First-principles data

r²SCAN run on NASICON-type AgHf2(PO4)3 finished: rms displacement of O along c at 298 K = 0.113 Å, root mean square atomic displacement (O, ⊥ c, 298 K) = 0.114 Å
r2SCAN+rVV10 with HSE06 band edges run on TlNdS2 (R-3m), interstitial Tl (remark: further charges may be stable) finished: number of singly occupied orbitals in the +1 charge state = 0.00, number of singly occupied orbitals in the 0 charge state = 1, number of singly occupied orbitals in the -1 charge state = 0.00
PBEsol run on cubic FeIr3 (No. 221), Cd on the Fe site (Cd_{Fe}), site fraction 1/8 (remark: doubtful) finished: ΔE_sub = 1.22 eV
r²SCAN run on ErCo(CN)6 (P63/mmc) finished: root-mean-square displacement of Er along one axis at 298 K = 0.084 Å, root-mean-square displacement of Co along one axis at 298 K = 0.086 Å, root-mean-square displacement of C along one axis at 298 K = 0.121 Å, root-mean-square displacement of N along one axis at 298 K = 0.161 Å